Simulation summary

Compound & Symmetry & Theory & Energy separation to the next valence band of the same spin [eV] \\
\hline
Ca2CrVO6 & No. 14 & r2SCAN+U & 0.20 \\